Calculated properties

| compound | symmetry | theory | result |
|---|---|---|---|
| In2ZnMg3 | Amm2, no. 38 | PET-MAD-S 1.6 (machine-learned potential) | volume of the unit cell (12 atoms) 254.5 Å³ |
| K2CsAsO4 | I-42m, no. 121 | MACE-MPA-0 (machine-learned potential) | volume of the unit cell 341.7 Å³; number of formula units Z 2 |
| BiAgCs2Cl6 | P-3m1, no. 164 | r²SCAN+rVV10 | volume of the unit cell (10 atoms) 305.4 Å³ |
| RuScNi2O6 | R3, no. 146 | r²SCAN+U | volume of the unit cell (hexagonal axes, 30 atoms) 316.2 Å³ |
| ZnAgPt2 | P4/mmm, no. 123 | PET-MAD-S 1.6 (machine-learned potential) | volume of the unit cell 60.84 Å³; number of atoms in the cell 4 |
| AlScO3 | R3c, no. 161 | SevenNet-0 (machine-learned potential) | volume of the unit cell (hexagonal axes) 301.8 Å³; number of atoms in the cell 30 |
| Y6N3S2O | C2/m, no. 12 | GGA-PBEsol | volume of the unit cell 387.4 Å³; number of formula units Z 2 |
| Re2NbTa | Fm-3m, no. 225 | r²SCAN | volume of the unit cell 259.4 Å³; number of atoms in the cell 16 |
| WVZrC2 | R3m, no. 160 | GGA-PBE | volume of the unit cell (hexagonal axes) 184.8 Å³; number of atoms in the cell 15 |
| Ba4N2FBr | R-3m, no. 166 | r²SCAN | volume of the unit cell (hexagonal axes) 624.3 Å³; number of atoms in the cell 24 |
| TaTiGe2Si2 | F222, no. 22 | LDA | volume of the unit cell 348.8 Å³; number of atoms in the cell 24 |
| TiFeCoNi | P4mm | GGA-PBE | volume of the unit cell 49.14 Å³; number of atoms in the cell 4; volume per atom 12.28 Å³ |
| MoTaO4 | P-6m2, no. 187 | rev-vdW-DF2 | volume of the unit cell 71.68 Å³; number of formula units Z 1 |
| IrTlCs2Br6 | Fm-3m, no. 225 | r²SCAN+rVV10 | volume of the unit cell (40 atoms) 1365 Å³ |
| HgGd2S4 | Fd-3m, no. 227 | r²SCAN | volume of the unit cell 1468 Å³; number of formula units Z 8 |
| ZnCd2S3 | P63mc, no. 186 | r²SCAN+rVV10 | volume of the unit cell (12 atoms) 276.8 Å³ |
| Bi2OS2 | C2/m, no. 12 | r²SCAN+rVV10 | volume of the unit cell 465.2 Å³; number of formula units Z 4 |
| trigonal Cs3Sb2Br9 | - | HSE | volume of the unit cell 561.3 Å³; number of formula units Z 1 |
| Sn4AtI7 | Cm, no. 8 | r²SCAN+rVV10 | volume of the unit cell 983.1 Å³; number of atoms in the cell 24 |
| ZnV4C2As | P-6m2, no. 187 | PET-MAD-S 1.6 (machine-learned potential) | volume of the unit cell (Z = 1) 94.08 Å³; volume per atom 11.76 Å³ |
| MgFeSiP3O12 | R3c, no. 161 | r²SCAN+U | volume of the unit cell (hexagonal axes, 108 atoms) 1209 Å³ |
| BiSn2Pd6Ni3 | P3m1, no. 156 | HSE | volume of the unit cell (Z = 1) 184.0 Å³ |
| ZrCdO3 | Pnma, no. 62 | r²SCAN | volume of the unit cell (Z = 4) 252.6 Å³ |
| Ru5Ta2 | R-3m, no. 166 | PET-OMAD-S (machine-learned potential) | volume of the unit cell (hexagonal axes) 306.1 Å³; number of atoms in the cell 21 |
| VSnO4 | Cmmm, no. 65 | r²SCAN+U+rVV10 | volume of the unit cell (12 atoms) 130.3 Å³ |
| PtP | P63/mmc | GGA-PBE | volume of the unit cell 64.32 Å³; number of atoms in the cell 4 |
| multilayer Ti3C2 MXene | - | r²SCAN | volume of the unit cell 123.0 Å³; number of formula units Z 2 |
| Al2Cu2TeSe3 | C2, no. 5 | r²SCANh | volume of the unit cell 367.4 Å³; number of formula units Z 2 |
| InZrY2N | P4/mmm, no. 123 | SevenNet-0 (machine-learned potential) | volume of the unit cell 105.3 Å³; number of atoms in the cell 5 |
| Zn5CaTe6 | P-31m, no. 162 | HSE | volume of the unit cell 303.5 Å³; number of formula units Z 1 |
| beta-Na2S2 | - | GGA-PBE | volume of the unit cell (8 atoms) 181.7 Å³; volume per atom 22.71 Å³ |
| Na2GeN2 | C2/m, no. 12 | GGA-PBEsol | volume of the unit cell 161.8 Å³; number of formula units Z 2 |